{"formula": "LaPd4In2Sn", "sg": "R-3m", "xc": "r²SCAN", "La 5d electron count per atom (filled states)": 2.0, "centroid of the occupied La 5d PDOS (E_F = 0) [eV]": -1.99, "La 4f electron count per atom (filled states)": 0.1, "centroid of the occupied La 4f PDOS (E_F = 0) [eV]": -1.84, "Pd 4d electron count per atom (filled states)": 9.3, "centroid of the occupied Pd 4d PDOS (E_F = 0) [eV]": -3.23}